Calculated properties

Q: What does r²SCAN+rVV10 with HSE06 band edges give for ML Bi2Se3/TiSe2 (remark: this method failed a lab check: a barrier's change between two contacts, against spectra)?
A: The hole injection barrier is 0.922 eV.

Q: What does DFT-r2SCAN give for orthorhombic Pb4MgS4Se [Imm2]?
A: The effective mass of electrons is 0.23 m0.

Q: What does DFT-r2SCAN give for tetragonal PuPdOTe2 [P4/nmm]?
A: The minimum Pu–O interatomic distance is 2.33 Å and the minimum Pd–Te interatomic distance is 2.64 Å.

Q: What does DFT-r2SCAN give for orthorhombic intermetallic HoNiSn [Pnma] (remark: metallic, and in good metals electrons carry most of the heat)?
A: The bulk/shear modulus ratio is 2.13, the speed of longitudinal sound waves is 4.13 km/s, the shear-wave speed cs is 2.22 km/s, the vm is 2.48 km/s, the θD is 273 K and the lower limit of lattice thermal conductivity is 0.65 W m⁻¹ K⁻¹.